First-principles data

Within learned potential, on a structure that it relaxed and DFT didn't, the (01-18) surface plane of Zr4C3N (space group R-3m, rhombohedral) (slab: large) is found to have an O adsorption energy from a machine-learned potential (geometry optimized with that potential, not DFT) of -0.15 eV.